DFT results

Within phonons alone in r²SCAN, at 300 K, V3GaC2 [No. 194] is found to have a mean free path of electrons at 300 K in r2SCAN, with any correction for spin-orbit coupling of 5.3 nm and a phonon-limited resistivity at 300 K in r2SCAN, with any correction for spin-orbit coupling of 27.96 μΩ cm.
Within r²SCAN+U, CuScTi11O24 [No. 2] is found to have a shear modulus of 58 GPa and a Young's modulus of 159 GPa.
Within r²SCAN+rVV10, osmium oxytetrafluoride [No. 19] is found to have a mean Bader basin volume (Os) of 10.3 Å³, a mean Bader basin volume (O) of 14.4 Å³ and a mean Bader basin volume (F) of 13.7 Å³.
TlMgMnCl6 [P-3] was studied in r²SCAN+U+rVV10, where its hole mass (in the ab plane) equals 4.8 m_e and its hole mass (along c) equals 3.9 m_e.
Ba2BiBr [R-3m] was studied in SevenNet-l3i5 (machine-learned potential), where its elastic constant C44 equals 12.39 GPa, its Poisson's ratio (Hill average) equals 0.333, its longitudinal speed of sound in a polycrystal equals 2.313 km/s, its transverse speed of sound in a polycrystal equals 1.158 km/s and its elastic Debye temperature equals 110.9 K.
Within HSE06 hybrid DFT, ZnVP2O7 [No. 2] is found to have a theoretical least direct gap of 3.19 eV.
NiCr2GeO6 [No. 146] was studied in r2SCAN meta-GGA, where its largest atomic moment equals 2.38 μB, its magnetisation equals 0.00 T and its lead of parallel spins over the best other order equals -77 meV per magnetic atom.
Within HSE06 hybrid DFT, Cs3Rb4KCl8 [No. 166] is found to have a theoretical band gap of 6.26 eV.
Ca2RhIr3 [No. 166] was studied in r2SCAN meta-GGA, where its Neel temperature equals 52 K, its mean field temperature equals 65 K, its Curie Weiss temperature equals 58 K and its magnon bandwidth equals 242 meV.
CrSnSbO6 [No. 163] was studied in r²SCAN+U, where its gap slope with pressure equals 36.8 meV/GPa, its theoretical gap slope with log volume equals -7.64 eV, its theoretical least direct gap slope with log volume equals -7.78 eV, its log moment slope with log volume equals 0.12 and its hydrostatic bulk modulus equals 208 GPa.
Within r2SCAN meta-GGA, YPtCuSn2 [No. 119] is found to have a mean Bader charge (Y) of 1.72 e, a mean Bader charge (Pt) of -1.27 e, a mean Bader charge (Cu) of -0.14 e and a mean Bader charge (Sn) of -0.15 e.
Cs3KZn2Br8 [P-3m1] was studied in r²SCAN+rVV10, where its electrons per atom (filled shells, Cs 5p) equals 6.0, its band centre from the valence band top (filled shells, Cs 5p) equals -6.72 eV, its electrons per atom (filled shells, K 3p) equals 6.0, its band centre from the valence band top (filled shells, K 3p) equals -11.94 eV, its electrons per atom (filled shells, Zn 3d) equals 10 and its band centre from the valence band top (filled shells, Zn 3d) equals -5.19 eV.